Calculated properties

PET-MAD-S 1.6 (machine-learned potential) gives calcium gold zinc antimonide (Ca3Au2Zn2Sb4) (P-3m1, trigonal) (+2.4% biaxial strain in (0001), no Poisson relaxation) a ΔE vs. the undeformed cell of 13.60 meV/atom and a mean in-plane stress (negative in compression) of 3.383 GPa.